r²SCAN predicts that VPt2Zn (P4/mmm, #123) has a unit cell volume (Z = 1) of 57.20 Å³ and a volume per atom of 14.30 Å³.